Computed values

TiMnCo (Imma)
functional: r²SCAN
average volume of titanium atoms by Bader partitioning: 11.3 Å³
average volume of manganese atoms by Bader partitioning: 14.3 Å³
average volume of cobalt atoms by Bader partitioning: 15.0 Å³

Pb₈MnFe₂F₂₄ (P2₁/c)
functional: r2SCAN+U shifted to the HSE06 gap
index of refraction at 589 nm for light polarized 40° from the c-axis: 1.79
n(589 nm) at 25° from the a axis: 1.84
refractive index at 589 nm for light polarized along b: 1.84

La₂Se₂S (Ibam)
functional: r2SCAN+rVV10
electric field gradient (EFG) Vzz at sulfur nuclei: -2.88 ×10²¹ V/m²
η of the EFG at S: 0.41
size of the S NMR quadrupolar coupling CQ: 4.84 MHz
highest pure quadrupole resonance frequency of sulfur: 2.48 MHz

Ag₆BrF₇ (R3)
functional: HSE06
calculated energy band gap: 0.27 eV

CsCuZnS₂ (Cmme)
functional: r2SCAN+rVV10
energy above the convex hull: 6 meV atom⁻¹
atomisation energy per atom: 3.50 eV atom⁻¹
mass density: 4.51 g/cm3
observed: CsCuZnS2 (tetragonal, I4/mmm): density = 4.78 g/cm³ (X-ray density)

Li₂SnO₃ (Cmmm)
functional: PET-OMat-S (machine-learned potential)
lowest zone-center optical phonon frequency (negative if imaginary): 215.0 cm-1

MnPdP (P4/nmm), (100) surface plane, t_film = 5.4 Å
functional: GGA-PBEsol
electronic density of states near the Fermi level (within about 0.2 eV): 0.753 states/eV per atom
degree of spin polarisation around EF: 14.44 %
max. atomic spin moment ms: 2.811 Bohr magnetons

Ag₃Pd₃InSb (Imm2), (010)-plane biaxial strain: +2.4%
functional: PET-OMat-S (machine-learned potential)
strain energy Es: 8.697 meV atom⁻¹
average in-plane stress (σxx + σyy)/2 (tensile > 0): 3.051 GPa

orthorhombic Ba₂In₂O₅, (001)-plane biaxial strain: +2%
functional: r²SCAN
lowest zone-center optical phonon frequency (negative if imaginary): 79.23 cm-1

ordered Ta₀.₅Nb₀.₅NiPt (Pmm2)
functional: GGA-PBEsol
volume: 14.2 Å3/atom

P63/mmc CrSb(10-11) on Fm-3m ZrN(100)
functional: r2SCAN+rVV10
work of separation per unit area: 1.97 J/m^2
smallest cross-interface atomic separation: 2.00 angstrom
contact potential difference V_CPD: 1.48 eV

ordered CuAl₀.₇₅Ga₀.₂₅Ge (I4mm)
functional: PBEsol+SOC
electronic density of states near the Fermi level (within about 0.4 eV): 0.304 states/eV per atom